Simulation summary

Calculations on Rh₃Ti₂Zr₃ (P6₃/mcm) with r2SCAN yield a cell volume (16 atoms) of 284.5 Å³. Calculations on ZnHg₂PbSe₄ (R3m) with r2SCAN yield a unit cell volume (hexagonal axes, 24 atoms) of 717.4 Å³. With PET-OMat-S (machine-learned potential), we obtain for Al₃Zn (C2/m) a unit cell volume of 129.3 Å³, a number of formula units Z of 2 and a volume per atom of 16.16 Å³. Calculations on GaCuN₂Se₆ (P3̄1c) with rev-vdW-DF2 yield a volume of the unit cell of 377.5 Å³, a number of formula units Z of 2 and a volume per atom of 18.88 Å³. Calculations on AlNb₄N₅ (R3̄m) with LDA yield a unit cell volume (hexagonal axes, 30 atoms) of 298.9 Å³ and a volume per atom of 9.964 Å³. With PET-MAD-S 1.6 (machine-learned potential), we obtain for AlIn₂AgF₆ (Fm3̄m) a cell volume V (40 atoms) of 607.0 Å³. With r2SCAN, we obtain for NaAcPd4 (F-43m) a unit cell volume (Z = 4) of 469.4 Å³. With WC, we obtain for Mo₂SiGe₃ (Amm2) a unit cell volume of 174.5 Å³ and a number of formula units Z of 2. Calculations on Rh₃Ta (P6₃/mmc) with r2SCAN yield a unit cell volume of 115.4 Å³ and a number of atoms in the cell of 8. Calculations on B20 OsSi with PBEsol yield a cell volume (Z = 4) of 107.2 Å³. Calculations on CaRu2ZrO6 (R32) with MACE-MPA-0 (machine-learned potential) yield a volume of the unit cell (hexagonal axes) of 338.4 Å³ and a number of formula units Z of 3. With HSE06, we obtain for Zn₃MgPo₄ (P4̄3m) a unit cell volume of 266.1 Å³ and a number of atoms in the cell of 8.